First-principles data

Au$_6$Ag$_2$Mg in C2/m was studied in DFT-r2SCAN, where its Ag 4d projected DOS at the Fermi level (states/eV per Ag atom) equals 0.045 and its Au 5d projected DOS at the Fermi level (states/eV per Au atom) equals 0.072.
TiHfS$_6$ in Pm was studied in r²SCAN+rVV10 and r²SCAN, where its Frohlich constant for electrons equals 0.652, its electron polaron binding energy E$_p$ equals 24 meV, its e⁻ polaron eff. mass equals 1.1 m0 and its average ħω_LO equals 37 meV.
Ag$_8$TiZr in C2/m was studied in EAM (force field), where its polycrystalline shear wave velocity equals 1.647 km/s and its Debye temperature from elastic constants equals 212.1 K.
MgCuZn2Se4 in I-42m (+2% uniaxial strain along [100], other dimensions held) was studied in PET-OMat-S (machine-learned potential), where its elastic strain energy equals 1.909 meV/atom and its uniaxial tensile stress (negative in compression) equals 1.275 GPa.